Calculated properties

PET-OMAD-S (machine-learned potential) gives ZrSe2 (space group P2_1/c) a cell volume (Z = 4) of 269.2 Å³. GGA-PBEsol gives HfPtCu2 (space group P4/mmm) a cell volume of 59.11 Å³ and a number of formula units Z of 1. r²SCAN predicts that Sc2NiPtSe7 (space group Imma) has a conventional cell volume (Z = 4) of 941.6 Å³. r²SCAN predicts that Bi2S2Se (space group Immm) has a volume of the conventional unit cell of 301.2 Å³ and a number of formula units Z of 2.